With DFT (r2SCAN), we obtain for Zr$_5$Sb$_3$S (P6$_3$/mcm, No. 193) a volume of the conventional unit cell of 377.6 Å³ and a number of atoms in the cell of 18. Calculations on MoGeSi (I4mm, No. 107) with DFT (r2SCAN) yield a volume of the conventional unit cell of 85.40 Å³ and a number of atoms in the cell of 6. With DFT (r2SCAN), we obtain for Ti$_2$CO (P4/mmm, No. 123) a volume of the conventional unit cell of 39.40 Å³ and a number of formula units Z of 1. With DFT (r2SCAN), we obtain for Na$_2$Li$_3$AuS$_3$ (Cccm, No. 66) a volume of the conventional unit cell (Z = 4) of 678.2 Å³. Calculations on Ba$_3$Mg$_2$Zn$_4$ (C2/m, No. 12) with DFT (r2SCAN) yield a volume of the conventional unit cell (Z = 2) of 549.7 Å³. With PET-OMat-S (machine-learned potential), we obtain for BaPdBiSb (Cmcm, No. 63) a volume of the conventional unit cell of 486.5 Å³ and a number of formula units Z of 4. Calculations on CaBaZr$_2$O$_6$ (Amm2, No. 38) with DFT-PBEsol yield a volume of the conventional unit cell of 281.3 Å³ and a number of formula units Z of 2. With MACE-MPA-0+D3(BJ) (machine-learned potential), we obtain for ZrSiS (P4/nmm) a volume of the conventional unit cell (6 atoms) of 97.76 Å³. Calculations on Cs$_5$Ge$_2$TeS$_6$ (P$\bar{1}$, No. 2) with DFT (r2SCAN) yield a volume of the conventional unit cell (28 atoms) of 1046 Å³. With MACE-MPA-0 (machine-learned potential), we obtain for Ba$_2$CuZn (Amm2, No. 38) a volume of the conventional unit cell of 275.3 Å³, a number of formula units Z of 2 and a volume per atom of 34.41 Å³. With r2SCAN+rVV10, we obtain for Rb$_2$AuI$_5$ (I4mm, No. 107) a volume of the conventional unit cell (16 atoms) of 670.4 Å³ and a volume per atom of 41.90 Å³. With DFT (r2SCAN), we obtain for NaBC$_5$ (Pm, No. 6) a volume of the conventional unit cell (Z = 2) of 153.6 Å³. Calculations on Au$_5$Cu (P4/mmm, No. 123) with AM05 yield a volume of the conventional unit cell (Z = 1) of 97.51 Å³. With r2SCAN+U, we obtain for K$_4$Co(PO$_4$)$_2$ (C2/m, No. 12) a volume of the conventional unit cell (30 atoms) of 428.1 Å³. With DFT-PBEsol, we obtain for tetragonal barium tungstate a volume of the conventional unit cell (Z = 4) of 394.4 Å³ and a volume per atom of 16.44 Å³. Calculations on Be12Co (I4/mmm) with WC yield a volume of the conventional unit cell of 202.5 Å³ and a number of atoms in the cell of 26. Calculations on GaAlBi$_2$ (P3m1, No. 156) with PET-OMat-S (machine-learned potential) yield a volume of the conventional unit cell of 135.3 Å³ and a number of formula units Z of 1. With PET-OMat-S (machine-learned potential), we obtain for CdHgBe$_2$Se$_4$ (P3m1, No. 156) a volume of the conventional unit cell of 187.0 Å³ and a number of formula units Z of 1. Calculations on Mg$_2$HgGe (Fm$\bar{3}$m, No. 225) with B1WC yield a volume of the conventional unit cell of 313.1 Å³ and a number of formula units Z of 4. With vdW-DF2, we obtain for Heusler Co2TiSn (Fm-3m) a volume of the conventional unit cell (16 atoms) of 241.3 Å³. Calculations on CsYCdTe2Se (Cmcm) with PET-OMat-S+D3(BJ) (machine-learned potential) yield a volume of the conventional unit cell (24 atoms) of 817.8 Å³. With DFT-PBE, we obtain for LiCaAgAl (F$\bar{4}$3m, No. 216) a volume of the conventional unit cell (16 atoms) of 324.5 Å³. With r2SCAN+rVV10, we obtain for lutetium(III) telluride (C2/m, No. 12) a volume of the conventional unit cell of 1306 Å³, a number of formula units Z of 8 and a volume per atom of 32.65 Å³. Calculations on HfPdAs (Pnma) with DFT (r2SCAN) yield a volume of the conventional unit cell (Z = 4) of 202.1 Å³ and a volume per atom of 16.84 Å³.